Within r²SCAN, Nb3Mn3ZnSi2 [#189] is found to have a shear modulus μ of 96 GPa and an elastic modulus (E) of 236 GPa.
Lu2Cu2SrPbS6 [Amm2] was studied in HISS, where its computed lowest direct bandgap equals 3.126 eV and its reciprocal of the direction-averaged inverse hole effective mass equals 1.529 m_e.
Ni2AgSn6 [C2/m] (+1.5% biaxial strain in the (001) plane) was studied in PET-MAD-S 1.6 (machine-learned potential), where its mean atomic volume equals 21.9 A^3/atom.
Tellurium substituting for antimony in cubic K3Sb was studied in HSE06, where its (1+/0) charge transition level above the VBM equals 1.46 eV and its (1+/0) charge transition level below the CBM equals 0.01 eV.
The bismuth self-interstitial in Mg3BiN [#221] was studied in HSE06 (remark: further charges may be stable), where its (3+/1+) charge transition level above the VBM equals 0.29 eV and its (3+/1+) charge transition level below the CBM equals 0.97 eV.
Within r²SCAN, Ta6FeRu [Amm2] (1 + 1 superlattice) is found to have a computed band gap E_g of 0.00 eV.
WCo2Ni [#123] was studied in MS1, where its formation enthalpy equals 0.03 eV/atom.
Within GGA-PBEsol, K2LiIrH6 [#164] is found to have a lowest zone-centre optic mode frequency (negative when imaginary) of 81.39 cm^-1.
Within r²SCAN, Ba3InRhO6 [#167] (at 600 K) is found to have a median phonon MFP for thermal transport of 13 nm, a median group velocity of heat-carrying phonons of 2.6 km/s and a τ_median of heat-conducting phonons of 4.7 ps.
AcBeGaO4 [#82] was studied in r2SCAN shifted to the HSE06 gap, where its n(0) equals 1.80, its high-frequency dielectric constant equals 3.23, its RI at 589 nm equals 1.82, its long-wavelength birefringence equals 0.012, its Δn(589 nm) equals 0.012 and its constringence equals 52.
Within PBEsol+DMFT, silicon substituting for germanium (9-fold site) in LaRh6Ge4 [#187] (25% Si) is found to have a largest long-lived d-shell local moment in the paramagnetic state of 0.048 Bohr magnetons and a max. d-shell μ_inst of 1.192 Bohr magnetons.
When Ge (diamond, Fd-3m) at ambient pressure is measured, the thermal conductivity is 60.2 W/(m K) (300 K). Ge (at 3 GPa) was studied in GGA-PBEsol, where its isotropic average of the lattice thermal conductivity tensor at room temperature equals 55.98 W/mK and its orientation-averaged phonon thermal conductivity at room temperature for isotopically pure material equals 62.89 W/mK.